Computed values

DFT-r2SCAN gives Mg₃Sn (space group #194) a width of the photon-energy interval showing hyperbolic behaviour of 0.00 eV, a CIE 1976 a,b chroma of 2, a CIE L* of 90.1, a CIE a* of 1, a b* of -1 and a smallest principal plasma frequency ħω_p of 5.82 eV.